First-principles data

Within DFT-r2SCAN, HfCo3Si2 in P6/mmm is found to have an E_hull of 42 meV atom⁻¹, an atomisation energy per atom of 5.54 eV per atom, a N(EF) of 0.42 per eV per atom, a γ_band of 5.94 mJ/(mol K²), a density of 9.18 g/cm3 and a formation energy E_f calculated with spin–orbit coupling (SOC) of -0.564 eV per atom.
Within DFT-r2SCAN, Pt2Ag4Au5 in C2/m is found to have an E_hull of 19 meV atom⁻¹, an atomisation energy per atom of 3.68 eV per atom, a N(EF) of 0.33 per eV per atom, a γ_band of 8.5 mJ/(mol K²), a density of 16.13 g/cm3 and a formation energy E_f calculated with spin–orbit coupling (SOC) of -0.046 eV per atom.